Computed values

formula, symmetry, method, percent change of axes for 1 percent of volume (a), percent change of axes for 1 percent of volume (c)
α-Zr, P63/mmc, DFT-r2SCAN, 0.35, 0.30